[SevenNet-0 (machine-learned potential)] Ru2Cu2Zn3Cd [Fmmm], -1% biaxial strain in the (001) plane (remark: doubtful: it relaxed to a cell whose proportions differ from the given one's by over 8%): energy relative to the unstrained cell = 1.359 meV/atom, mean in-plane stress, positive in tension = -1.593 GPa
[HSE06 hybrid DFT] Cu2HgGeS2Te2 [Fmm2], +1.6% biaxial strain in the (010) plane, other dimensions held: energy relative to the unstrained cell = 4.566 meV/atom, mean in-plane stress, positive in tension = 1.792 GPa
[SevenNet-l3i5 (machine-learned potential)] InB3N4 [Cm, monoclinic], under biaxial strain of -0.5% in the (001) plane: energy relative to the unstrained cell = 0.553 meV/atom, mean in-plane stress, positive in tension = -1.919 GPa
[PET-OMat-S+D3(BJ) (machine-learned potential)] InGaSSe [R3m, rhombohedral], under biaxial strain of -2% in the (0001) plane: energy relative to the unstrained cell = 6.540 meV/atom, mean in-plane stress, positive in tension = -2.191 GPa
[r2SCAN meta-GGA] HgIn4As4Se [R3m, rhombohedral], strained +0.75% in shear between [0001] and [1-100]: energy relative to the unstrained cell = 0.110 meV/atom, shear stress = 0.165 GPa
[PET-OMAD-S (machine-learned potential)] La3In2Ga [P-3m1, trigonal], [11-20] axis strained uniaxially by +1.5% (remark: doubtful: this method may have relaxed the cell to another structure than the given one): energy relative to the unstrained cell = -4.966 meV/atom, uniaxial stress, positive in tension = -1.776 GPa
[rigid-ion Morse (force field)] MgO (magnesia) [P3m1, trigonal], strained +1.2% in shear between [1-100] and [11-20]: energy relative to the unstrained cell = 0.145 meV/atom, shear stress = 0.318 GPa
[SevenNet-0 (machine-learned potential)] Ga3AlP2Sb2 [Cmm2, orthorhombic], [001] axis strained uniaxially by +3%: energy relative to the unstrained cell = 3.623 meV/atom, uniaxial stress, positive in tension = 1.593 GPa